We ran DFT-r2SCAN on cesium pertechnetate (CsTcO₄) in Pnma, no. 62 and found that its elastic tensor component C11 is 21.7 GPa, its elastic tensor component C12 is 15.8 GPa, its elastic tensor component C13 is 6.3 GPa, its elastic tensor component C22 is 31.8 GPa, its elastic tensor component C23 is 13.2 GPa and its elastic tensor component C33 is 30.0 GPa. We ran DFT-r2SCAN on Cu₃Ag in P2₁/m, no. 11 and found that its Cu 3d electron count per atom (filled states) is 9.8, its normalized first moment of the occupied Cu 3d projected density of states about E_F is -2.85 eV, its Ag 4d electron count per atom (filled states) is 9.8 and its normalized first moment of the occupied Ag 4d projected density of states about E_F is -5.11 eV.